Simulation summary

MgCdSSe in Cm, point defect Cd_i^{×}, 36 atoms per supercell by r2SCANh → calculated gap between the highest occupied and lowest unoccupied levels 1.392 eV
chalcopyrite AgInS2, point defect Co_In, site fraction 1/8 by M11 → calculated gap between the highest occupied and lowest unoccupied levels 5.748 eV, net spin magnetisation per cell 4 Bohr magnetons, maximum local spin moment 3.098 Bohr magnetons
beta-MgMoO4 in C2/m, point defect Ru_Mg (site 1 of 2), site fraction 1/4 by HSE06 → calculated gap between the highest occupied and lowest unoccupied levels 2.492 eV
lonsdaleite Ge by r2SCAN+D3(BJ)-ATM → calculated gap between the highest occupied and lowest unoccupied levels 0.126 eV